First-principles data

Task: estimate the GGA-PBEsol result for orthorhombic RuCo₂Si₆ [Immm, no. 71].
Answer: unit cell volume (18 atoms) 238.3 Å³

Q: What does r2SCAN meta-GGA give for tetragonal V₂Pt₃Zn [P4/mmm, no. 123]?
A: The cell volume (6 atoms) is 84.40 Å³.

Task: estimate the GGA-PBEsol result for monoclinic InGaAl₂O₆ [Cm, no. 8].
Answer: unit cell volume (20 atoms) 216.6 Å³

Task: estimate the r2SCAN meta-GGA result for rhombohedral CuIrO₂ [R3̄m, no. 166].
Answer: unit cell volume (hexagonal axes, 12 atoms) 146.6 Å³ and volume per atom 12.22 Å³

Q: What does HSE06 hybrid DFT give for orthorhombic Co₂FeIn [Immm, no. 71]?
A: The cell volume V (Z = 2) is 114.9 Å³ and the volume per atom is 14.37 Å³.

Q: What does r2SCAN meta-GGA give for Sr3Ni6As2P4 [Immm]?
A: The volume of the conventional unit cell (30 atoms) is 519.0 Å³.

Q: What does PET-OMat-S (machine-learned potential) give for cubic ScNiCuZn [F4̄3m, no. 216]?
A: The cell volume V (16 atoms) is 228.4 Å³.

Q: What does vdW-DF-cx give for hexagonal barium fluorohydride (BaHF) [P6̄2m, no. 189]?
A: The unit-cell volume is 162.1 Å³ and the number of atoms in the cell is 9.

Q: What does MACE-MPA-0 (machine-learned potential) give for monoclinic PdNiSi₂ [P2₁/m, no. 11]?
A: The cell volume (8 atoms) is 107.1 Å³.

Q: What does rigid-ion Morse (force field) give for monoclinic titanium orthosilicate (TiSiO₄) [P2/c, no. 13] (remark: doubtful: it relaxed to a cell whose proportions differ from the given one's by over 8%)?
A: The volume of the unit cell (Z = 2) is 123.0 Å³.

Q: What does r2SCAN meta-GGA give for tetragonal NiCoAl₂S₄ [I4̄, no. 82]?
A: The unit cell volume is 284.8 Å³, the number of atoms in the cell is 16 and the volume per atom is 17.80 Å³.

Task: estimate the r²SCAN+rVV10 result for CsAuTeS2 [C2/c].
Answer: cell volume (Z = 4) 625.0 Å³

Task: estimate the HSE06 hybrid DFT result for Mg2Zn2Ta2O9 [P-3c1].
Answer: conventional cell volume 327.0 Å³ and number of atoms in the cell 30

Task: estimate the r2SCAN meta-GGA result for TiReSi [P-62m].
Answer: unit cell volume (Z = 3) 128.4 Å³ and volume per atom 14.27 Å³

Task: estimate the r2SCAN meta-GGA result for tetragonal Ba₃Fe₂O₅F₂ [I4/mmm, no. 139].
Answer: volume of the unit cell (Z = 2) 368.9 Å³ and volume per atom 15.37 Å³

Task: estimate the r²SCAN0 result for half-Heusler MnNiSb [F4̄3m, no. 216].
Answer: cell volume V 207.2 Å³ and number of atoms in the cell 12

Task: estimate the rev-vdW-DF2 result for AsN [Cmc21].
Answer: unit cell volume (8 atoms) 118.9 Å³

Q: What does MS2 give for thenardite-type cadmium orthosilicate?
A: The unit-cell volume is 697.8 Å³, the number of formula units Z is 8 and the volume per atom is 12.46 Å³.

Q: What does GGA-PBE give for cubic Y₄P₂Se₃ [P4̄3m, no. 215]?
A: The unit cell volume is 289.3 Å³ and the number of formula units Z is 1.

Task: estimate the vdW-DF-cx result for fluorite-type LaH2 [Fm-3m].
Answer: volume of the conventional unit cell (Z = 4) 176.5 Å³

Task: estimate the r2SCAN meta-GGA result for tetragonal RbBaAg₂Te₄ [I4mm, no. 107].
Answer: volume of the unit cell 523.7 Å³ and number of formula units Z 2

Task: estimate the r²SCAN+SOC result for tetragonal SrMgPdGe₂ [I4̄m2, no. 119].
Answer: volume of the conventional unit cell (10 atoms) 207.7 Å³

Task: estimate the r²SCAN+rVV10 result for cubic Rb₆BaBr₈ [Fm3̄m, no. 225].
Answer: conventional cell volume 2581 Å³ and number of formula units Z 4

Q: What does r²SCAN+U+rVV10 give for LiCuO2 [C2/m]?
A: The unit cell volume (Z = 2) is 72.72 Å³.